{"compound": "HfTaNb3", "space_group": "Cmcm", "method": "r2SCAN", "interband ε2 (3 eV)": 16, "interband ε2 (5 eV)": 17}
{"compound": "YSc2CBi", "space_group": "P4/mmm, tetragonal", "method": "r2SCAN", "interband ε2 (0.5 eV)": 14, "interband ε2 (0.75 eV)": 15, "interband ε2 (1 eV)": 26, "interband ε2 (1.25 eV)": 20, "interband ε2 (1.5 eV)": 13, "interband ε2 (2 eV)": 8.3}
{"compound": "YMgAg", "space_group": "P-62m", "method": "r2SCAN", "interband ε2 (3 eV)": 6.5, "interband ε2 (5 eV)": 5.3}
{"compound": "RhLaAsO", "space_group": "P4/nmm, tetragonal", "method": "r2SCAN", "interband ε2 (3 eV)": 11, "interband ε2 (5 eV)": 6.5}